Calculated properties

formula & space group & theory & result \\
\hline
C16H28N10NiO10 & P-1 & r2SCAN+rVV10 shifted to the HSE06 gap & n$_{∞}$ 1.65; ε$_{∞}$ 2.71; n(589 nm) 1.67; long-wavelength birefringence 0.139; birefringence at a wavelength of 589 nm 0.149; Abbe number (ν$_{d}$) 44 \\
beta-cesium monoantimonide & - & r2SCAN+rVV10 shifted to the HSE06 gap & n$_{∞}$ 2.77; ε$_{∞}$ 7.66; n(589 nm) 3.26; long-wavelength birefringence 0.580; birefringence at a wavelength of 589 nm 0.702; energy at which direct absorption first reaches 1 per micrometre 1.18 eV \\